## Fe1 Mn1 (Pm-3m)
LDA (VWN) results
remark: doubtful: the result may owe much to the strain of another method's geometry
largest spin moment on one atom: 1.815 μB

## Pm-3m CsBr(110)/R3m GeTe(11-20) heterojunction
r²SCAN+rVV10 with HSE06 band edges results
valence offset (film less substrate): -2.36 eV
conduction offset (film less substrate): 2.50 eV

## C13H11BrO2S (P-1)
r²SCAN+rVV10 results
electrons per atom (filled shells, S 3p): 2.7
band centre from the valence band top (filled shells, S 3p): -4.90 eV
electrons per atom (filled shells, Br 4p): 5.0
band centre from the valence band top (filled shells, Br 4p): -2.61 eV

## Au1 Rh5 Y6 (Cmmm)
r2SCAN results
electrons per atom (filled shells, Y 4d): 2.0
band centre from the Fermi level (filled shells, Y 4d): -2.51 eV
electrons per atom (filled shells, Rh 4d): 8.4
band centre from the Fermi level (filled shells, Rh 4d): -2.43 eV
electrons per atom (filled shells, Au 5d): 9.5
band centre from the Fermi level (filled shells, Au 5d): -5.44 eV

## Co1 F6 Pb1 (R-3)
r2SCAN results
lowest optical phonon at the zone centre (negative if imaginary): 117.8 cm⁻¹

## CaV2O6 (C2/m)
an optimally tuned hybrid (PBE-based) results
calculated excess of the least direct gap over the band gap, by the optimally tuned hybrid: 0.02 eV
tuned share of exact exchange at short range: 22.3 %
spread of the Wannier function that it's tuned on: 1.07 Å²

## Ru5 Si4 Ti1 (P4/mmm)
PBEsol results
lowest optical phonon at the zone centre (negative if imaginary): 63.05 cm⁻¹

## Al1 Ga1 Te4 Zn1 (I-4)
r²SCAN+rVV10 results
volume: 30.2 Å³ per atom

## Y3Ni3Al (Cmcm)
r2SCAN results
unscreened plasma energy of free electrons: 3.05 eV
least unscreened plasma energy over polarisations: 2.53 eV
lowest plasmon: 13.58 eV
plasmonic quality −ε1/ε2 at 633 nm: 0.19
sunlight absorbed by an opaque piece: 38 %
daylight through a 10 nm film: 27 %

## Cu2 Ge1 Te4 Zn1 (I-4)
r2SCAN results
calculated band gap: 0.00 eV

## Bi1 O4 Y1 (P2/c)
r2SCAN results
elastic constant (C11): 281 GPa
elastic constant (C12): 80.8 GPa
elastic constant (C13): 105 GPa
elastic constant (C22): 211 GPa
elastic constant (C23): 88.6 GPa
elastic constant (C33): 251 GPa

## Fm-3m Pt(111) on Pna21 BeSiN2(100)
r²SCAN+rVV10 results
remark: this method failed a lab check: work of separation
work of separation: 3.14 J/m²